Calculated properties

## Ba₄RhSbO₈ (Cmmm, no. 65), n-type conduction
r2SCAN + SOC results
remark: The undoped crystal's own electrons and holes change the coefficient by 10 μV/K or more up to 10¹⁹ per cm³ at 600 K and up to 10¹⁹ at 900 K, and the second set's often at heavier doping and lower temperature too. Those values hang on the gap, and on giving electrons and holes the same relaxation time. r2SCAN usually makes a gap too narrow. HSE06 gives these bands a gap of 1.84 eV
S (300 K, doping 1e+18 cm⁻³): -567 μV/K
S (300 K, doping 1e+19 cm⁻³): -369 μV/K
S (300 K, doping 1e+20 cm⁻³): -172 μV/K
S (300 K, doping 1e+21 cm⁻³): -27 μV/K

## TaPtS5 (Cmcm), electrons
r2SCAN + SOC results
remark: The undoped crystal's own electrons and holes change the coefficient by 10 μV/K or more up to 10²⁰ per cm³ at 300 K, up to 10²⁰ at 600 K and up to 10²¹ at 900 K, and the second set's often at heavier doping and lower temperature too. Those values, of which some even have their sign reversed, hang on the overlap, and on giving electrons and holes the same relaxation time. r2SCAN can close a real gap. HSE06 gives these bands no gap
S (300 K, doping 1e+18 cm⁻³): 4 μV/K
S (300 K, doping 1e+19 cm⁻³): 4 μV/K
S (300 K, doping 1e+21 cm⁻³): -5 μV/K

## hexagonal BiPO₄ (P3₁21, no. 152), hole carriers
r2SCAN + SOC results
S (300 K, doping 1e+18 cm⁻³): 708 μV/K
S (300 K, doping 1e+19 cm⁻³): 509 μV/K
S (300 K, doping 1e+20 cm⁻³): 313 μV/K
S (300 K, doping 1e+21 cm⁻³): 128 μV/K

## Mg4Se3S (R3m), electrons
r2SCAN + SOC results
S (300 K, doping 1e+18 cm⁻³): -308 μV/K
S (300 K, doping 1e+19 cm⁻³): -132 μV/K
S (300 K, doping 1e+20 cm⁻³): -36 μV/K